DFT results

- Hg₅K₂Se₆ (space group P4̄m2): a learned potential height above the crystal of the lowest other structure that a search finds, as a learned potential, and not DFT, relaxes both -94 meV per atom
- LuY2Pt (space group Pnma): a learned potential height above the crystal of the lowest other structure that a search finds, as a learned potential, and not DFT, relaxes both -7 meV per atom